DFT results

## monoclinic Li4ZnBr6 (Cc, no. 9)
r2SCAN+rVV10 results
V/N: 25.6 Å³/atom

## a-La–Ti–O (18.6 at.% La, 17.9 at.% Ti and 63.6 at.% O)
r2SCAN+rVV10 results
remark: a learned potential made the glass; this method failed its lab check; its conductivities tend to be low
AF thermal conductivity at 600 K: 0.926 W/(m·K)

## orthorhombic ordered Zr0.5Ti0.5O2 (P21212, no. 18)
r2SCAN results
position of the strongest Raman peak: 489 cm^-1
percent area of the most intense Raman band: 13
Raman scattering efficiency of the most intense mode: 370 ×10⁻⁹ per cm per sr
sum of the scattering efficiencies of all Raman lines: 2800 ×10⁻⁹ per cm per sr
average electronic dielectric constant: 5.65

## monoclinic SrCuScSe3 (P21/m, no. 11), fluorine dopant on a selenium site (F(Se)), 2e (0.55, 0.25, 0.84)
r2SCAN with HSE06 band edges results
transition level ε(+1/0) measured from the VBM: 1.27 eV
transition level ε(+1/0) measured down from the CBM: 0.03 eV